Calculations on P-3m1 TiSe2(0001) on P63/mmc MoSe2(0001) with r2SCAN+rVV10 (remark: this method failed a lab check: work of separation) yield an ideal work of separation (W_sep) of 0.31 J/m². Calculations on L10 PtZn (P4/mmm) with r2SCAN meta-GGA yield a colour parameter L* of 80, an a* coordinate in CIELAB color space of 0.00, a b* value of 5 and a C* value in CIELAB color space of 5.